Simulation summary

Q: What does DFT-HSE06 give for GaIn4As2Sb3 (I-4m2, no. 119)?
A: The calculated direct gap Eg,dir is 0.207 eV.

Task: estimate the DFT-PBEsol result for Au2HgSiS2Se2 (Fmm2, no. 42).
Answer: mean atomic volume 23.2 A^3/atom

Task: estimate the DFT-r2SCAN result for NbCu3 (P6_3/mmc, no. 194).
Answer: formation energy 0.16 eV/atom

Q: What does DFT-r2SCAN give for Ni3Cu3In2 (Pmmm, no. 47)?
A: The plasma frequency is 5.08 eV, the √⟨v_F²⟩ is 6.21 ×10⁵ m/s, the bulk resistivity × electron mean free path is 12.7 ×10⁻¹⁶ Ω m², the minimum plasma frequency is 4.08 eV, the largest principal value of ωp is 5.86 eV and the ρλ product along the best axis is 9.79 ×10⁻¹⁶ Ω m².

Q: What does HSE06+SOC give for p-type carriers in Ca2HfZrN4 (P2/m, no. 10)?
A: The 300 K Seebeck coefficient when doped to 1e+18 carriers per cubic centimeter is 424 uV/K, the 300 K Seebeck coefficient when doped to 1e+19 carriers per cubic centimeter is 239 uV/K, the 300 K Seebeck coefficient when doped to 1e+20 carriers per cubic centimeter is 108 uV/K and the 300 K Seebeck coefficient when doped to 1e+21 carriers per cubic centimeter is 34 uV/K.

Task: estimate the r2SCAN+rVV10 result for C6H4MoN6O8Zn2 (I-42m, no. 121).
Answer: B/G 1.65, longitudinal acoustic velocity 2.53 km/s, shear wave velocity 1.46 km/s, mean sound velocity vm 1.62 km/s, Debye temperature 192 K and theoretical minimum κL 0.48 W m⁻¹ K⁻¹

Task: estimate the DFT (LDA) result for IrNiCu (I4mm, no. 107).
Answer: lowest Γ-point phonon frequency excluding acoustic modes (imaginary reported as negative) 147.7 cm⁻¹

Task: estimate the DFT-r2SCAN result for BaNbVO6 (P3, no. 143).
Answer: mean atomic volume 14.8 A^3/atom

Q: What does DFT-r2SCAN give for Ti4Mn (R-3c, no. 167)?
A: The theoretical density is 4.89 g/cm³, the energy above the lowest-energy combination of other phases is 73 meV/atom, the E_coh is 4.37 eV/atom and the electronic density of states at the Fermi level N(EF) is 1.16 per eV per atom.

Task: estimate the PBEsol+SOC result for Ta2Se (P4/nmm).
Answer: temperature coefficient of resistivity at room temperature 0.35 % per K, specific electrical resistance at 77 K 25 uOhm cm, ρ_wire (8 nm, 300 K, best of three axes) 160 uOhm cm, 300 K current-weighted mean free path of conduction electrons 3.3 nm, Drude scattering time τ at room temperature 6.9 fs and carrier thermal conductivity at room temperature according to the Wiedemann–Franz law 5.3 W m⁻¹ K⁻¹

Task: estimate the r2SCAN+rVV10 result for Im-3m Cs(110) on Pnma Ni3B(010).
Answer: ideal work of separation (W_sep) 1.13 J m-2, shortest interfacial contact distance 3.01 Å and V_CPD -2.24 eV

Task: estimate the DFT-PBEsol result for InGaTe2 (I4/mcm, no. 140) (-0.5% [100] uniaxial strain).
Answer: mean atomic volume 28.4 A^3/atom

Task: estimate the MACE-MPA-0 (machine-learned potential) result for SrAlAuS3 (Cmcm, no. 63).
Answer: lowest Γ-point phonon frequency excluding acoustic modes (imaginary reported as negative) -116.7 cm⁻¹

Task: estimate the DFT-HSE06 result for LaSc3N4 (P4/mmm, no. 123) (same cell size and shape as YSc3N4).
Answer: calculated energy band gap 0.00 eV

Q: What does DFT-r2SCAN give for Hf2PdGa (Amm2, no. 38)?
A: The electronic DOS at the Fermi energy is 0.79 per eV per atom.

Q: What does DFT-r2SCAN give for SrCe2PN5 (I4/mcm, no. 140)?
A: The ΔE_hull is 0.0 meV/atom, the E_coh is 5.53 eV/atom and the theoretical density is 6.47 g/cm³.